First-principles data

* WMoSe4 in Pm: r²SCAN+rVV10 unit cell volume 124.1 Å³, number of atoms in the cell 6, volume per atom 20.69 Å³